Simulation summary

Compound & Functional & Work of separation per unit area [J m⁻²] & Shortest film–substrate distance [Å] & Interface dipole [eV] \\
\hline
Fm-3m magnesium stannide (111) on top of R-3m RbNdS$_{2}$(0001) & r2SCAN+rVV10 & 0.17 & 3.74 & 1.04 \\
P2$_{1}$/m PbTi$_{3}$O$_{7}$(001) on top of P6$_{3}$/m silicon nitride (0001) & r2SCAN+rVV10 & 2.71 & 1.65 & -1.19 \\